Simulation summary

Within r2SCAN, AlGaMn2 in No. 47 (remark: metallic, and in good metals electrons carry most of the heat) is found to have an electronic thermal conductivity at 300 K from the Wiedemann–Franz law (PBEsol) of 46 W m-1 K-1, a Pugh ratio (K/G) of 1.35, a longitudinal acoustic velocity of 5.73 km/s, a shear-wave speed cs of 3.50 km/s, an average sound velocity of 3.86 km/s, a θD of 477 K and a glass limit of κ_lat of 1.2 W m-1 K-1.
MgSi in No. 62 was studied in r2SCAN (remark: metallic, and in good metals electrons carry most of the heat), where its κel at 300 K from the Wiedemann–Franz relation equals 17 W m-1 K-1, its Pugh ratio (K/G) equals 1.89, its longitudinal acoustic velocity equals 7.01 km/s, its shear-wave speed cs equals 3.91 km/s, its average sound velocity equals 4.35 km/s, its θD equals 486 K and its glass limit of κ_lat equals 1.2 W m-1 K-1.
Within r2SCAN, TaRu3 in P-6m2 (at 300 K) (remark: metallic, and in good metals electrons carry most of the heat; the lattice part leaves out scattering by electrons, so may be too high) is found to have a κel at 300 K from the Wiedemann–Franz relation of 32 W m-1 K-1, an a-axis phonon thermal conductivity κph of 16 W m-1 K-1, a κ_lat (b axis) of 16 W m-1 K-1 and a c-axis lattice thermal conductivity of 6.4 W m-1 K-1.
Cu2SiSr in No. 194 was studied in r2SCAN (remark: metallic, and in good metals electrons carry most of the heat), where its κel at 300 K from the Wiedemann–Franz relation equals 48 W m-1 K-1, its Pugh ratio (K/G) equals 1.95, its longitudinal acoustic velocity equals 4.80 km/s, its shear-wave speed cs equals 2.65 km/s, its average sound velocity equals 2.95 km/s, its θD equals 327 K and its glass limit of κ_lat equals 0.78 W m-1 K-1.